With r2SCAN+rVV10, we obtain for Mn2TeS6 in C2/m (T = 600 K) a median group speed of heat-carrying modes in the direction of best heat conduction of 2.6 km s⁻¹ and a median lifetime of heat-carrying phonons along the direction of highest thermal conductivity of 4.6 ps.
With r2SCAN+rVV10, we obtain for Hg2NpO4 in P-1 (at 300 K) a median group speed of heat-carrying modes in the direction of poorest heat conduction of 1.2 km s⁻¹ and a median phonon lifetime (heat-carrying modes, minimum-κ direction) of 11 ps.
With r2SCAN+rVV10, we obtain for Ga2SeS in P-3m1 (T = 300 K) a median group speed of heat-carrying modes in the direction of best heat conduction of 2.0 km s⁻¹ and a median lifetime of heat-carrying phonons along the direction of highest thermal conductivity of 33 ps.
With r²SCAN, we obtain for ZnAu2O4 in I41/amd (T = 300 K) a median group speed of heat-carrying modes in the direction of poorest heat conduction of 1.1 km s⁻¹ and a median phonon lifetime (heat-carrying modes, minimum-κ direction) of 25 ps.
With r2SCAN+rVV10, we obtain for TiS3 in P21/m (T = 300 K) a median group speed of heat-carrying modes in the direction of poorest heat conduction of 2.3 km s⁻¹ and a median phonon lifetime (heat-carrying modes, minimum-κ direction) of 49 ps.
Calculations on BiGa2S4 in P4/nnc (T = 300 K) with r²SCAN yield a median group speed of heat-carrying modes in the direction of best heat conduction of 2.5 km s⁻¹ and a median lifetime of heat-carrying phonons along the direction of highest thermal conductivity of 18 ps.
Calculations on α-ZnP2O6 in C2/c (at 600 K) with r²SCAN yield a median group speed of heat-carrying modes in the direction of poorest heat conduction of 2.1 km s⁻¹ and a median phonon lifetime (heat-carrying modes, minimum-κ direction) of 2.6 ps.
Calculations on MgPSe2S in C2/m (T = 600 K) with r2SCAN+rVV10 yield a median group speed of heat-carrying modes in the direction of best heat conduction of 2.6 km s⁻¹ and a median lifetime of heat-carrying phonons along the direction of highest thermal conductivity of 8.5 ps.